Calculated properties

HfPtSi (Pnma, #62), Sc_Hf defect, 1 in 8 by r2SCAN -> calculated HOMO-LUMO gap 0.000 eV